Calculated properties

Compound & Space group & System & Method & Result \\
\hline
Fe₁₅O₁₆ & P1, triclinic & - & r2SCAN+U & shear modulus G 54 GPa; modulus of elasticity in tension 144 GPa \\
trirutile Cr₂MoO₆ & - & - & r2SCAN+U and HSE06 & position of the strongest infrared absorption band 593 cm^-1; absolute infrared intensity of the most intense band 4259 km/mol; total integrated IR intensity 13249 km/mol; ωLO,max 804 cm^-1 \\
Sr₅Se₄S & I4/mmm, tetragonal & - & r2SCAN+rVV10 & C11 87.9 GPa; C12 40.5 GPa; C13 15.4 GPa; C33 114 GPa; C44 23.7 GPa; C66 48.9 GPa \\
MnV₄Se₈ & F-43m, cubic & - & r2SCAN + spin-orbit coupling & orbital contribution to the Mn magnetic moment with spins oriented along the a axis 0.011 Bohr magnetons; orbital contribution to the V magnetic moment with spins oriented along the a axis -0.014 Bohr magnetons \\
Ba2MgTeO6 & Fm-3m & - & r2SCAN & one-dimensional rms displacement of Ba atoms at 298 K 0.070 Å; one-dimensional rms displacement of Mg atoms at 298 K 0.077 Å; one-dimensional rms displacement of Te atoms at 298 K 0.051 Å; one-dimensional rms displacement of O atoms at 298 K 0.081 Å \\
PbCu₄Au₃O₁₂ & Cmmm, orthorhombic & - & r2SCAN & theoretical density 9.06 g cm⁻³; energy relative to competing phases 55 meV/atom; cohesive energy 3.62 eV/atom; electronic density of states at the Fermi level N(EF) 0.37 per eV per atom \\
BaNiPaS3 & Cmcm & - & r2SCAN & energy above the convex hull 25 meV/atom; cohesive energy 5.46 eV/atom; theoretical density 6.39 g cm⁻³; energy of formation including the spin-orbit interaction -1.804 eV/atom \\
LaZnPO & P4/nmm & N on O's site & DD-RSH-CAM & ε(-/0) − Ev 0.02 eV; Ec − ε(-/0) 1.72 eV \\